[rVV10] ScSb5Se6Te3 (#8): E_f = -0.44 eV per atom
[r²SCAN] Hf4Ni15Ga (P4/mmm): E_f = -0.44 eV per atom
[SOGGA11] MgScZn4 (#47): E_f = -0.25 eV per atom
[r²SCAN] Ta2Si5C7 (#160): E_f = -0.13 eV per atom
[r²SCAN] Cu2S (#62): E_f = -0.19 eV per atom; vs experiment: Cu2S (α): formation enthalpy -79.5 kJ/mol (298.15 K)
[r²SCAN] Fe4Co2SiGe (#115), superlattice with 1/1 periodicity: E_f = -0.22 eV per atom
[r2SCAN+rVV10] Rb2ReBr5F (#107): E_f = -1.45 eV per atom
[r²SCAN] Ag7ScF12 (#148): E_f = -1.81 eV per atom
[r²SCAN] HfTa3Si2 (#42): E_f = -0.64 eV per atom
[HSEsol] Ba2BiFeS5 (#62): E_f = -1.40 eV per atom
[optB86b-vdW] NaInO2 (#166): E_f = -1.79 eV per atom
[r2SCAN+U] CaFe5O7 (#11): E_f = -1.83 eV per atom
[PET-MAD-S 1.6 (machine-learned potential)] Sc2Au2In3 (#12): E_f = -0.54 eV per atom
[r²SCAN] H8N2ClF (#216): E_f = -0.76 eV per atom
[r²SCAN] La2Pd3Ge5 (#72): E_f = -0.82 eV per atom
[r²SCAN] Y2Co2Ge3 (#63): E_f = -0.62 eV per atom